Calculated properties

DFT-PBEsol predicts that BaAgAuGa2 in Imm2 has a volume of 22.5 Å³ per atom. DFT-r2SCAN gives Ir2Al8Si in C2/m a volume of 15.3 Å³ per atom.